First-principles data

| Compound | Space group | System | Method | Remark | Result |
|---|---|---|---|---|---|
| SrTiF6 | Fm-3m | indium on the titanium site (In_{Ti}), 1-in-4 replacement | revTPSS | - | total spin magnetic moment of the cell 0.991 μ_B; maximum atom-resolved spin moment 0.108 μ_B |
| orthorhombic La2CoO4 | Cmce | P substituting for O (6-fold site), 1 in 16 | HSE06 | doubtful | total spin magnetic moment of the cell 9 μ_B |
| n = 2 Ruddlesden–Popper Sr3Ti2O7 | - | bromine on the oxygen site (Br_{O}) (site 2 of 3), 1-in-14 replacement | HSE06 | doubtful | total spin magnetic moment of the cell 0.000 μ_B; maximum atom-resolved spin moment 0.000 μ_B |
| ZnWO4 | P2/c | Mn substituting for W, 1 in 4 | PBEsol | - | total spin magnetic moment of the cell 1 μ_B; maximum atom-resolved spin moment 0.871 μ_B |
| Ca4NiO6 | R-3c | scandium on the calcium site (Sc_{Ca}) (8-fold site), dopant: Sc, 12.5% | r²SCAN+rVV10 | - | total spin magnetic moment of the cell 1 μ_B; maximum atom-resolved spin moment 0.832 μ_B |
| MnB2TiO6 | R-3 | neutral lithium interstitial (Li_{i}), 40-atom simulation cell | SCAN+rVV10 | - | total spin magnetic moment of the cell 21 μ_B; maximum atom-resolved spin moment 4.520 μ_B |
| ecandrewsite (ZnTiO3) | - | sodium on the titanium site (Na_{Ti}), 1-in-8 replacement | r2SCAN | - | total spin magnetic moment of the cell 3 μ_B; maximum atom-resolved spin moment 0.495 μ_B |
| α-quartz GeO2 | P3121 | Rh substituting for Ge, 16.7% Rh | r²SCAN+SOC | - | total spin magnetic moment of the cell 0.994 μ_B; maximum atom-resolved spin moment 0.623 μ_B; largest absolute orbital contribution to an atom's magnetic moment 0.012 μ_B |